| Crystal | Symmetry | System | Theory | Remark | Formation energy [eV] |
|---|---|---|---|---|---|
| barium hexafluorohafnate | Cmme | neutral F-site vacancy (V_F), Wyckoff position 8m (0, 0.07, 0.16), F-rich conditions | r2SCAN meta-GGA | - | 6.4 |
| intermetallic TiMoAl₄ | I4̄m2 | neutral Al-site vacancy (V_Al) (next to 8 Al and 4 Mo), 48-atom simulation cell, with respect to the elemental phases | PET-OMat-S (machine-learned potential) | - | 1.2 |
| thortveitite-type scandium digermanate | - | neutral O-site vacancy (V_O), Wyckoff 2c, x = 0, y = 0, z = 0.5, oxygen-rich | r2SCAN meta-GGA | - | 3.0 |
| intermetallic ScAu₄Zn₂Al | R3̄m | neutral Au on the Sc site (Au_Sc), 32-atom simulation cell, with respect to the elemental phases | DFT (PBEsol) | - | 2.1 |
| LuPb₂SbO₆ | C2/m | neutral Lu on the Pb site (Lu_Pb), 30-atom simulation cell, with respect to the elemental phases | HSE06 hybrid DFT | doubtful: it includes the strain energy of another functional's geometry | -3.4 |
| Al6PAs3Sb2 | Pm | neutral Sb vacancy (site 1 of 2), 24-atom cell, from the pure elements | r2SCAN meta-GGA | - | 3.7 |
| platinum nickel germanide Pt₂NiGe₄ | R3̄m | neutral Pt-site vacancy (V_Pt), 28-atom simulation cell, with respect to the elemental phases | r2SCAN meta-GGA | - | 1.8 |
| scandium nickel fluoride ScNiF₅ | C2/c | neutral Ni-site vacancy (V_Ni), 28-atom simulation cell, with respect to the elemental phases | DFT (PBEsol) | not the ground state; doubtful: the run may have ended in a false, metastable or unconverged electronic or spin state | 3.4 |
| SnGe2SiO8 | P2/m | neutral O vacancy (next to 2 Ge and 1 Sn), 48-atom cell, from the pure elements | SevenNet-l3i5 (machine-learned potential) | - | 3.8 |
| half-Heusler NbIrGe | F4̄3m | neutral Nb-site vacancy (V_Nb), 24-atom simulation cell, with respect to the elemental phases | DFT (PBEsol) | - | 4.5 |